Calculated properties

## Ba₃Ti₂PbO₉ (space group #38), neutral antisite Pb on the Ba sublattice (Pb_Ba) (site 1 of 2), 30-atom simulation cell, with respect to the elemental phases
MS-B86bl results
remark: doubtful: it includes the strain energy of another functional's geometry
formation energy: 4.3 eV

## Mg₃CdO₄ (space group #31), neutral Mg vacancy (V_Mg), Wyckoff position 4b (0.25, 0.66, 0.0), in the Mg-rich limit
DFT (r2SCAN) results
formation energy: 9.3 eV